Simulation summary

Within HSE06 hybrid DFT, ZnInPS in R3m is found to have a calculated direct band gap of 1.68 eV, a mass per unit volume of 4.37 g/cm³ and an energy above the convex hull of competing phases of 64 meV atom⁻¹.

Within HSE06 hybrid DFT, MgZnSe2 in Pna21 is found to have a calculated direct band gap of 3.13 eV and a calculated E_g (with SOC) of 2.99 eV.

Nd₃Au₃Sb₄ in I4̄3d was studied in HSE06 hybrid DFT (remark: 4f levels left out), where its calculated direct band gap equals 1.06 eV, its calculated E_g (with SOC) equals 0.73 eV and its calculated direct band gap with SOC equals 0.94 eV.

Within HSE06 hybrid DFT, GaGe₂Sb in I4̄2d is found to have a calculated direct band gap of 0.41 eV and a calculated E_g (with SOC) of 0.27 eV.

In₂SiO₅ in Pnnm was studied in HSE06 hybrid DFT, where its calculated direct band gap equals 3.97 eV and its calculated E_g (with SOC) equals 3.84 eV.

Within HSE06 hybrid DFT, RbBiSe2 in R-3m is found to have a calculated direct band gap of 2.12 eV, a calculated E_g (with SOC) of 1.15 eV and a calculated direct band gap with SOC of 1.50 eV.

KPuSnF₆ in P3 was studied in HSE06 hybrid DFT, where its calculated direct band gap equals 3.65 eV.

La₄O₄SeS₂ in Amm2 was studied in HSE06 hybrid DFT, where its calculated direct band gap equals 3.17 eV and its calculated E_g (with SOC) equals 3.14 eV.

C₁₆H₂₀O₂ in P1̄ was studied in HSE06 hybrid DFT, where its calculated direct band gap equals 3.82 eV and its calculated E_g (with SOC) equals 3.76 eV.

Within HSE06 hybrid DFT, Li₂TlAsBr₆ in R3̄ is found to have a calculated direct band gap of 3.08 eV, a calculated E_g (with SOC) of 2.73 eV and a calculated direct band gap with SOC of 2.73 eV.

Li₃Cm(BO₃)₂ in P2₁/c was studied in r2SCAN meta-GGA, where its calculated direct band gap equals 4.31 eV.

Within r2SCAN+U, Ni₃NbO₆ in Pna2₁ is found to have a calculated direct band gap of 0.89 eV.